First-principles data

When Sn$_{3}$Si$_{8}$Ge in P31m is calculated with r²SCAN, the mixing energy relative to SnGe$_{3}$ and SnSi$_{3}$ in the P3m1 structure is 4.841 meV/atom.